Simulation summary

At the r2SCAN+rVV10 level, LiScS2 [R-3m] shows a calculated density of 2.72 g/cm3, an energy above the lowest-energy combination of other phases of -90 meV per atom and a cohesive energy per atom of 5.04 eV per atom.
According to r2SCAN, hexagonal MgNb2B6 [P6/mmm] has a magnetic moment of 0.00 Bohr magnetons per atom.
According to r2SCAN+rVV10, from the optical spectrum, tetragonal Na2Li3Hg2Bi5 [I4mm] has a Drude plasma energy ħω_p of 6.62 eV.
According to r2SCAN, Hf3Ti2Pt3C [P4/mmm] has a magnetic moment of 0.00 Bohr magnetons per atom.
According to r2SCAN+rVV10, monoclinic TlScAlF7 [Pm] (treated as non-magnetic) has a V/N of 13.7 Å³/atom.
At the r2SCAN level, rhombohedral La2PaPO4 [R-3m] shows a magnetic moment of 0.00 Bohr magnetons per atom.
According to r2SCAN+rVV10, orthorhombic Na2CuTe2 [Cmce] has a calculated density of 4.85 g/cm3, an energy above the lowest-energy combination of other phases of 53 meV per atom and a cohesive energy per atom of 2.93 eV per atom.
According to HSE06, cubic K3NbSe4 [I-43m] has a calculated Eg (direct) of 2.47 eV.
At the r2SCAN level, hexagonal Lu2Os3Ir [P63/mmc] shows a magnetic moment of 0.00 Bohr magnetons per atom.
According to r2SCAN, HfZr2NbN4 [I-4m2] (remark: without LO-TO splitting) has a highest optical phonon frequency at Γ of 524 cm-1.
According to r2SCAN, triclinic CaGe2O5 has an electron density-of-states effective mass of 0.36 mₑ, an electron effective mass in the lightest direction of 0.35 mₑ, a heaviest principal electron mass of 0.40 mₑ, an interband spacing to the next-higher band at the electron band edge of 2.52 eV, a DOS effective mass md* for holes of 6.07 mₑ and a mh* along the lightest direction of 2.05 mₑ.
At the r2SCAN level, zinc-blende germanium carbide (remark: doubtful: it includes the strain energy of another functional's geometry) shows a mixing enthalpy (reference states: Ge and C, both in space group Fd-3m) of 317.5 meV per atom.
According to r2SCAN, triclinic HgB2S4 [P-1] has a calculated density of 3.52 g/cm3, an energy above the lowest-energy combination of other phases of 32 meV per atom and a cohesive energy per atom of 3.91 eV per atom.
At the r2SCAN level, Ca2Au9Zn8 [R-3m] shows a magnetic moment of 0.00 Bohr magnetons per atom.
According to PBE, cubic Na3Te [Pm-3m] has a calculated band-gap energy of 0.00 eV.
According to r2SCAN, half-Heusler LiMgSb [F-43m] has a calculated density of 3.52 g/cm3, an energy above the lowest-energy combination of other phases of 215 meV per atom and a cohesive energy per atom of 2.43 eV per atom.
According to PBE+D3(BJ), Rb2Li2SeS [P21/m] (4 + 4 superlattice) has a calculated band-gap energy of 2.49 eV.
At the r2SCAN level, cubic Yb2Y2Sb3 [I213] shows a V/N of 28.4 Å³/atom.
According to HSEsol, a sheet of MoSTe (two layers, turned 180°, S over a hollow) has a calculated band-gap energy of 0.42 eV.
At the PET-OMAD-S+D3(BJ) (machine-learned potential) level, a two-dimensional (2D) nanosheet of rhombohedral ordered InTe0.5Se0.5 [R3m] (2 ML) shows an energy of cleavage of 0.50 J/m².
According to PBEsol, monoclinic Ti3SeS2 [Cm] has a unit-cell edge length a of 8.625 Å, a b of 3.270 Å and a lattice parameter c of 6.526 Å.
According to SevenNet-0+D3(BJ) (machine-learned potential), a neutral S antisite on the Se site (S_Se) (site 2 of 5) in trigonal ordered W0.75Mo0.25S0.75Se1.25 [P3m1] (36-atom cell, chemical potentials of the pure elements) has an energy of formation of -0.52 eV.
At the r2SCAN+rVV10 level, tetragonal ordered K0.5Li1.5S [P4/nmm] shows a calculated density of 1.89 g/cm3, an energy above the lowest-energy combination of other phases of 11 meV per atom and a cohesive energy per atom of 3.45 eV per atom.
According to PBE, the (112) surface of KAg2Si2 [I4/mmm] has a work function φ of 3.50 eV.
According to LDA, half-Heusler titanium cobalt antimonide (under 4 GPa) has a calculated band-gap energy of 1.16 eV.
According to HSE06, monoclinic bismuth pentafluoride [C2/c] has a calculated band-gap energy of 4.27 eV.
According to GFN1-xTB (tight binding), wurtzite GaN [P63mc] (+1.5% biaxial strain in the (0001) plane, other dimensions held) has a strain-induced change in total energy of 4.207 meV per atom and a mean in-plane stress σ∥ (positive = tensile) of 3.338 GPa.
According to r2SCAN with independent particles and HSE06's gap, where absorption reaches 1 per μm, Ca2PI [R-3m] (remark: by direct transitions alone, 0.32 eV above the indirect gap) has a photon energy at α = 1 × 10⁴ cm⁻¹ of 2.74 eV.
According to HSE06+D3, tetragonal Cu4CdSeI4 [I-4m2] has a formation energy of -0.33 eV per atom.
According to r2SCAN, cubic CaRh2Sn [Fm-3m] has a magnetic moment of 0.00 Bohr magnetons per atom.
At the r2SCAN level, Cs2HgF4 [I4/mmm] shows a calculated density of 5.75 g/cm3, an energy above the lowest-energy combination of other phases of -20 meV per atom and a cohesive energy per atom of 3.17 eV per atom.
At the r2SCAN+U level, monoclinic Pb2TaMoO6 [C2/m] shows a calculated density of 9.77 g/cm3.